Calculated properties

- Hf2ZrSe6 in Cm: DFT-r2SCAN (remark: doubtful) ε(0) 37.1
- Ba2 Ge1 S2 Se2 in P21/m, No. 11: DFT-PBEsol ε(0) 13.0